Simulation summary

With HSE06 + SOC, we obtain for electrons in SrHI (P4/nmm) a largest ratio of power factor to scattering time at 300 K of 7.3 ×10¹⁰ W/(m K² s), a largest ratio of power factor to scattering time at 600 K of 24 ×10¹⁰ W/(m K² s) and a largest ratio of power factor to scattering time at 900 K of 48 ×10¹⁰ W/(m K² s).
Calculations on hole carriers in Hg2AgBS4 (Pmn21, orthorhombic) with r²SCAN + SOC (remark: The undoped crystal's own electrons and holes change the coefficient by 10 μV/K or more up to 10¹⁸ per cm³ at 900 K, and the second set's often at heavier doping and lower temperature too. Those values hang on the gap, and on giving electrons and holes the same relaxation time. r2SCAN usually makes a gap too narrow. HSE06 gives these bands a gap of 1.63 eV) yield a largest ratio of power factor to scattering time at 300 K of 9.4 ×10¹⁰ W/(m K² s), a largest ratio of power factor to scattering time at 600 K of 22 ×10¹⁰ W/(m K² s) and a largest ratio of power factor to scattering time at 900 K of 31 ×10¹⁰ W/(m K² s).
Calculations on electrons in BaSi7P10 (P1) with r²SCAN + SOC (remark: The undoped crystal's own electrons and holes change the coefficient by 10 μV/K or more up to 10¹⁸ per cm³ at 900 K, and the second set's often at heavier doping and lower temperature too. Those values hang on the gap, and on giving electrons and holes the same relaxation time. r2SCAN usually makes a gap too narrow. HSE06 gives these bands a gap of 1.38 eV) yield a maximum PF/τ at 300 K with a Seebeck coefficient of at least 100 μV/K in magnitude of 9.0 ×10¹⁰ W/(m K² s).
With HSE06 + SOC, we obtain for holes in Zn2SnGeP4 (I-4) a largest ratio of power factor to scattering time at 300 K of 15 ×10¹⁰ W/(m K² s), a largest ratio of power factor to scattering time at 600 K of 43 ×10¹⁰ W/(m K² s) and a largest ratio of power factor to scattering time at 900 K of 76 ×10¹⁰ W/(m K² s).